Within HISS, CdI6Sn2 in C2/m, #12 (+1% [100] uniaxial strain) is found to have a theoretical band gap E_g of 2.47 eV.
Within HSE06 hybrid DFT, C12H13Br2N3Pd in P-1, #2 is found to have a theoretical band gap E_g of 3.75 eV.
Within HSE06 hybrid DFT, SrYCuTe2Se in Cmcm is found to have a theoretical band gap E_g of 1.30 eV.
Within HSE06 hybrid DFT, a (100)-oriented Al4InPSb4 surface in I-4, #82 (9.6 Å thick film) is found to have a theoretical band gap E_g of 0.97 eV.
CaP2Th in R-3m, #166 was studied in HSE06 hybrid DFT, where its theoretical band gap E_g equals 0.83 eV.
Within HSE06 hybrid DFT, Br4CoMg in C2/m, #12 is found to have a theoretical band gap E_g of 3.67 eV.
Experimentally, CuAlS2 (chalcopyrite, I-42d) has a band gap of 3.5 eV (direct). copper aluminum disulfide in I-42d, #122 was studied in HSE06 hybrid DFT, where its theoretical band gap E_g equals 2.89 eV.
Within HSEsol, AgCuIn2S4 in Ama2, #40 is found to have a theoretical band gap E_g of 0.44 eV.
Within HSE06 hybrid DFT, Ca3N6UZr2 in C2/m, #12 is found to have a theoretical band gap E_g of 0.00 eV.
La5In2Bi in I4/mcm was studied in r2SCAN meta-GGA, where its theoretical band gap E_g equals 0.00 eV.
KLaSe2 in R-3m, #166 was studied in HSE06 hybrid DFT, where its theoretical band gap E_g equals 2.99 eV.
Within MVS, ordered Mg0.75Zn0.25O in C2/m, #12 (external pressure of 4.5 GPa) is found to have a theoretical band gap E_g of 4.61 eV.